Crystal	Space group	Case	Theory	Remark	Result
Ba₇In₄	P-6m2	-	r²SCAN	-	elastic modulus c11 24.9 GPa; elastic modulus c12 20.8 GPa; elastic modulus c13 9.1 GPa; elastic modulus c33 40.2 GPa; elastic modulus c44 10.1 GPa
α-barium hexafluorozirconate	-	free holes	r²SCAN+SOC	The holes are so heavy that they may hop rather than move in bands, which the calculation assumes	thermoelectric power (TEP) at 300 K with doping of 1e+18 per cubic centimetre 766 μV K⁻¹; thermoelectric power (TEP) at 300 K with doping of 1e+19 per cubic centimetre 567 μV K⁻¹; thermoelectric power (TEP) at 300 K with doping of 1e+20 per cubic centimetre 370 μV K⁻¹; thermoelectric power (TEP) at 300 K with doping of 1e+21 per cubic centimetre 177 μV K⁻¹
Sn2GeSe3	P3m1	-	r²SCAN+rVV10	-	calculated band gap Eg 0.27 eV
Fe₁₁O₁₂	P-1	-	r²SCAN+U	-	maximum local magnetic moment 3.88 μB; μ_0M_s 0.00 T; energetic preference for ferromagnetism over the lowest-lying alternative ordering -52 meV per magnetic atom
iron dititanate	P-1	S_O (next to 2 Fe and 2 Ti), 1 in 20	BEEF-vdW	doubtful: it includes the strain energy of another functional's geometry	substitution energy E_sub 3.27 eV
C9H14CdN3NaO10	P-1	-	r²SCAN+rVV10	-	elastic modulus c44 13.3 GPa; elastic modulus c55 9.6 GPa; elastic modulus c66 17.8 GPa; elastic modulus c14 6.3 GPa; elastic modulus c15 4.1 GPa; elastic modulus c16 4.4 GPa
ScSiTe₃	P-31m	-	r²SCAN+rVV10 and r²SCAN	-	Fröhlich polaron constant α of conduction electrons 0.429; Eb (electron polaron) 12 meV; electron polaron effective mass 0.59 mₑ; αh 0.384; polaron binding energy Ep (holes) 11 meV
La₆BiSe₃	P2₁/m	-	r²SCAN	-	elastic shear modulus 23 GPa; Young modulus 60 GPa